DFT results

Eu2PdAuIn4 (space group Amm2) / r²SCAN / energy above hull (E_hull) 3 meV atom⁻¹ / crystal binding energy relative to isolated atoms 3.37 eV per atom / density of states at the Fermi level 0.62 per eV per atom / Sommerfeld parameter γ from the bare DOS at E_F 11.76 mJ/(mol K²) / D_calc 9.18 g/cc / formation energy per atom including spin-orbit coupling -0.697 eV per atom
V3W5 (space group Im-3m) / r²SCAN / energy above hull (E_hull) 9 meV atom⁻¹ / crystal binding energy relative to isolated atoms 6.82 eV per atom / density of states at the Fermi level 0.50 per eV per atom / Sommerfeld parameter γ from the bare DOS at E_F 9.44 mJ/(mol K²) / D_calc 15.01 g/cc / formation energy per atom including spin-orbit coupling -0.070 eV per atom
YPdCuSi2 (space group I-4m2) / r²SCAN / energy above hull (E_hull) 0.0 meV atom⁻¹ / crystal binding energy relative to isolated atoms 5.10 eV per atom / density of states at the Fermi level 0.31 per eV per atom / Sommerfeld parameter γ from the bare DOS at E_F 3.70 mJ/(mol K²) / D_calc 6.42 g/cc
La3Ni4Ga4 (space group I-43m) / r²SCAN / energy above hull (E_hull) 23 meV atom⁻¹ / crystal binding energy relative to isolated atoms 4.37 eV per atom / density of states at the Fermi level 0.57 per eV per atom / Sommerfeld parameter γ from the bare DOS at E_F 14.6 mJ/(mol K²) / D_calc 7.41 g/cc